Simulation summary

Calculations on Ge on Ac's site in Ac2HgS4 in C2/m with the study of a defect in HSE06 (with r2SCAN's lattice and size correction) yield a defect's acceptor level by HSE06, above the valence-band top of 1.46 eV, a defect's deepest level by HSE06, from the nearer band edge of 1.46 eV and a Ge's donor level below the conduction-band bottom, by HSE06 of 1.79 eV.